Calculated properties

- MgMnV(PO<sub>4</sub>)<sub>2</sub>F<sub>2</sub> [P-1], T = 600 K: r2SCAN+U median free path (heat carriers) 3.9 nm, median speed (heat carriers) 3.4 km/s, median lifetime (heat carriers) 1.3 ps
- BaThBr6 [Pmma], at 300 K: r2SCAN+rVV10 median free path (heat carriers) 21 nm, median speed (heat carriers) 1.5 km/s, median lifetime (heat carriers) 11 ps
- Ba<sub>6</sub>Te<sub>5</sub>Se [C2/m], T = 300 K: r2SCAN+rVV10 median free path (heat carriers) 31 nm, median speed (heat carriers) 1.6 km/s, median lifetime (heat carriers) 17 ps
- Fe<sub>2</sub>TaTe<sub>3</sub> [P2<sub>1</sub>/m], T = 600 K: r2SCAN+rVV10 median free path (heat carriers) 23 nm, median speed (heat carriers) 1.6 km/s, median lifetime (heat carriers) 12 ps
- AlVO<sub>4</sub> [Cmcm], T = 300 K: r2SCAN median free path (heat carriers) 46 nm, median speed (heat carriers) 4.2 km/s, median lifetime (heat carriers) 10 ps
- orthorhombic SrCuO<sub>2</sub>, T = 300 K: r2SCAN median free path (heat carriers) 32 nm, median speed (heat carriers) 3.2 km/s, median lifetime (heat carriers) 9.6 ps
- SiTe<sub>2</sub> [P2<sub>1</sub>/c], T = 300 K: r2SCAN+rVV10 median free path (heat carriers) 18 nm, median speed (heat carriers) 1.2 km/s, median lifetime (heat carriers) 14 ps
- SmPS [Pnma], T = 300 K: r2SCAN median free path (heat carriers) 37 nm, median speed (heat carriers) 2.6 km/s, median lifetime (heat carriers) 14 ps
- GaSi3C3N [Pm], at 600 K: r2SCAN median free path (heat carriers) 180 nm, median speed (heat carriers) 5.8 km/s, median lifetime (heat carriers) 29 ps
- Li<sub>2</sub>Mg<sub>2</sub>Si<sub>4</sub>O<sub>11</sub> [P-1], T = 300 K: r2SCAN median free path (heat carriers) 23 nm, median speed (heat carriers) 4.1 km/s, median lifetime (heat carriers) 5.0 ps
- haydeeite (Cu<sub>3</sub>Mg(OH)<sub>6</sub>Cl<sub>2</sub>), T = 300 K: r2SCAN+rVV10 median free path (heat carriers) 31 nm, median speed (heat carriers) 2.9 km/s, median lifetime (heat carriers) 8.7 ps
- CrGeSe3 [R-3], at 600 K: r2SCAN+rVV10 median free path (heat carriers) 62 nm, median speed (heat carriers) 2.6 km/s, median lifetime (heat carriers) 19 ps
- Ba<sub>3</sub>ZrSn<sub>2</sub>O<sub>9</sub> [P-3m1], T = 300 K: r2SCAN median free path (heat carriers) 20 nm, median speed (heat carriers) 3.1 km/s, median lifetime (heat carriers) 7.9 ps
- CuBSeS [Cc], at 600 K: r2SCAN median free path (heat carriers) 57 nm, median speed (heat carriers) 3.2 km/s, median lifetime (heat carriers) 16 ps
- MgIn2Te4 [R-3m], at 300 K: r2SCAN+rVV10 median free path (heat carriers) 40 nm, median speed (heat carriers) 1.5 km/s, median lifetime (heat carriers) 23 ps
- Ba<sub>2</sub>Zn<sub>2</sub>SbAsF<sub>2</sub> [P4mm], T = 300 K: r2SCAN (remark: These force constants put the top of the spectrum at 286 cm⁻¹, where frozen waves give 309, so the fit is doubtful) median free path (heat carriers) 20 nm, median speed (heat carriers) 1.9 km/s, median lifetime (heat carriers) 9.4 ps
- La<sub>4</sub>N<sub>2</sub>Se<sub>3</sub> [C2/c], T = 300 K: r2SCAN+rVV10 median free path (heat carriers) 25 nm, median speed (heat carriers) 2.2 km/s, median lifetime (heat carriers) 11 ps
- orthorhombic MgAlB<sub>14</sub>, T = 300 K: r2SCAN median free path (heat carriers) 29 nm, median speed (heat carriers) 6.7 km/s, median lifetime (heat carriers) 4.8 ps
- ZnTiN2 [Pna21], at 300 K: r2SCAN median free path (heat carriers) 180 nm, median speed (heat carriers) 3.4 km/s, median lifetime (heat carriers) 48 ps
- Dy<sub>3</sub>CuGeS<sub>7</sub> [P6<sub>3</sub>], T = 600 K: r2SCAN median free path (heat carriers) 20 nm, median speed (heat carriers) 2.4 km/s, median lifetime (heat carriers) 6.7 ps
- ZnNiF6 [R-3], at 600 K: r2SCAN+U median free path (heat carriers) 10 nm, median speed (heat carriers) 3.2 km/s, median lifetime (heat carriers) 3.3 ps
- Ti<sub>2</sub>Ni<sub>2</sub>SnSb [I-42d], T = 600 K: r2SCAN median free path (heat carriers) 30 nm, median speed (heat carriers) 2.9 km/s, median lifetime (heat carriers) 10 ps
- Ac2O2Se [P-3m1], at 600 K: r2SCAN median free path (heat carriers) 26 nm, median speed (heat carriers) 2.1 km/s, median lifetime (heat carriers) 12 ps
- Dy<sub>3</sub>NiGaS<sub>7</sub> [P6<sub>3</sub>], T = 600 K: r2SCAN median free path (heat carriers) 16 nm, median speed (heat carriers) 2.2 km/s, median lifetime (heat carriers) 7.2 ps